Simulation summary

* strontium manganese fluoride Sr₄MnF₁₀ in I4/m: r2SCAN+U compression modulus 81 GPa
* calcium iridium oxide Ca₂IrO₄ in Pbca: DFT-r2SCAN compression modulus 145 GPa
* intermetallic MgWRu₂ in Fm3̄m: DFT-r2SCAN compression modulus 246 GPa
* Cu5 Ge6 O18 Zn1 in P2/m: DFT-r2SCAN compression modulus 47 GPa